hexagonal Si3N4(0001) deposited on CoSi2(111) by r2SCAN+rVV10 (remark: an idealized interface; this method failed its lab check) → reciprocal of the relaxed-ion interface capacitance per unit area 0.4 m²/F, EOT increase with ions allowed to relax 0.1 Å
orthorhombic SrZrO3(001) deposited on FeCo(110) by r2SCAN+rVV10 (remark: it rests on a soft mode; an idealized interface; this method failed its lab check) → reciprocal of the relaxed-ion interface capacitance per unit area 0.0 m²/F, EOT increase with ions allowed to relax 0.0 Å